With r2SCAN+rVV10, we obtain for K2 O2 S1 Ti1 (No. 63) a bulk elastic modulus of 44 GPa.